Simulation summary

zinc-blende beryllium selenide in #216; r2SCAN meta-GGA; unit cell volume 137.6 Å³; number of formula units Z 4; volume per atom 17.19 Å³
Ba2ZnBiSb in #36; r2SCAN+rVV10; conventional cell volume 735.0 Å³; number of atoms in the cell 20
Bi2AlS4Cl in C2/m; PET-OMAD-S (machine-learned potential); cell volume V 354.3 Å³; number of atoms in the cell 16; volume per atom 22.14 Å³
CdSc2S4 in #166; rev-vdW-DF2; unit cell volume (hexagonal axes) 441.0 Å³; number of formula units Z 3; volume per atom 21.00 Å³
NiCuAl3 in #156; EAM (force field); cell volume (5 atoms) 79.29 Å³; volume per atom 15.86 Å³
ordered Al1.5Ga0.5O3 in #146; DFT (PBE); volume of the unit cell (hexagonal axes) 272.3 Å³; number of atoms in the cell 30
Tl2SrO4 in #62; r2SCAN+rVV10; conventional cell volume 402.1 Å³; number of formula units Z 4; volume per atom 14.36 Å³
Ca8Pt7GeF48 in R-3; r2SCAN0; volume of the conventional unit cell (hexagonal axes) 2845 Å³; number of formula units Z 3; volume per atom 14.82 Å³
Ag2AlGaSSe3 in #1; DFT-LDA; unit cell volume (8 atoms) 180.3 Å³
TaNbPt4Al6 in #139; rev-vdW-DF2; volume of the conventional unit cell 370.6 Å³; number of formula units Z 2; volume per atom 15.44 Å³
Na6CdSe4 in #186; HSEsol; unit cell volume (Z = 2) 554.4 Å³
A15 V3Si in Pm-3n; LAK; unit cell volume 106.2 Å³; number of formula units Z 2
NaCl-type calcium selenide; PBE0; unit cell volume (8 atoms) 210.1 Å³
CuIn2PSe2 in I-4m2; PET-OMAD-S (machine-learned potential); unit cell volume 294.1 Å³; number of formula units Z 2
CeMoO4Cl in #7; PBE+U; cell volume V 453.6 Å³; number of atoms in the cell 28; volume per atom 16.20 Å³
Ta2O5 (tantala) in #139; DFT (PBEsol); cell volume V (Z = 2) 264.4 Å³